Q: What does PBEsol+DMFT at 600 K, paramagnetic give for cubic NaMn₃O₄ (space group Pm-3m) (double counting: following, kelvin: 600)?
A: The band gap of the paramagnetic state from DMFT is 0.0 eV, the maximum persistent local moment μ_loc (one Cartesian component, paramagnetic DMFT) is 4.6 μB and the maximum DMFT instantaneous local moment √⟨m_z²⟩ is 4.62 μB.

Q: What does r²SCAN+U+rVV10 give for monoclinic Mn₂ZrW₂I₁₄ (space group C2)?
A: The maximum local magnetic moment is 4.53 μB, the μ_0M is 0.00 T and the magnetic energy difference ΔE = E_other − E_FM (lowest-energy other order) is -95.7 meV per magnetic atom.

Task: estimate the r²SCAN result for cubic Ba₂La₂Sb₃ (space group I2₁3).
Answer: volume 36.6 Å³ per atom

Q: What does r²SCAN give for orthorhombic ReFeP (space group Pnma)?
A: The density ρ is 13.01 g/cc, the energy relative to competing phases is 51 meV per atom, the cohesive energy is 5.46 eV atom⁻¹ and the DOS at the Fermi level is 0.26 per eV per atom.